Computed values

CuNiPd$_6$ [C2/m] / r²SCAN + SOC / m$_{orb}$(Ni) for M ∥ b 0.084 μ_B
CuF$_6$Na$_2$ [P2$_1$/c] / r²SCAN + SOC / local orbital moment on Cu with [1 0 0.18] as the spin quantisation axis 0.015 μ_B / m$_{orb}$(Cu) for M ∥ b 0.025 μ_B